Calculated properties

compound; symmetry; case; method; result
RuMo2Nb3; Cmmm; -; r²SCAN; ρλ product along the least favorable axis 11.1 ×10⁻¹⁶ Ω m²
stannite Cu2MnSnS4; I-42m; -; r²SCAN; "pressure dependence ∂νi/∂P of the highest-frequency vibration 6.4 cm-1/GPa; Gruneisen parameter of the highest phonon mode 1.37; lowest mode gamma of vibrations at 50 cm-1 or higher -1.4; bulk modulus 72 GPa"
Mn2HfP2; I4/mmm; -; r²SCAN; volume 12.8 A^3/atom
WMo3; Fm-3m; (100) surface, ending in WMo over 2 Mo; r²SCAN; work function φ 3.92 eV